| formula | symmetry | method | result |
|---|---|---|---|
| LiEuP | P63/mmc | r²SCAN+rVV10 | cell volume (Z = 2) 121.7 Å³; volume per atom 20.28 Å³ |
| Ge₅Si₉ | R3m, #160 | DFT (PBE) | cell volume (hexagonal axes) 902.3 Å³; number of formula units Z 3 |
| AlSbSiS | P3m1, #156 | r²SCAN+D3(BJ) | cell volume 101.6 Å³; number of formula units Z 1 |
| AlLiMg₂Se₄ | I-42m, #121 | PBE0 | cell volume (Z = 2) 395.8 Å³; volume per atom 24.74 Å³ |
| ZnSe | R3m, #160 | CHGNet 0.3.0 (machine-learned potential) | cell volume (hexagonal axes) 852.6 Å³; number of formula units Z 18; volume per atom 23.68 Å³ |
| La2Co2AlSi | P4mm | r²SCAN+rVV10 | cell volume 121.8 Å³; number of formula units Z 1; volume per atom 20.30 Å³ |
| IrRu | P4/mmm, #123 | DFT (PBE) | cell volume (2 atoms) 28.27 Å³ |
| Hf4CN3 | P4/mmm | LAK | cell volume (8 atoms) 95.79 Å³; volume per atom 11.97 Å³ |